Calculated properties

Fe6Ga2B [P-62m], (10-10) surface by r2SCAN => workfunction 4.58 eV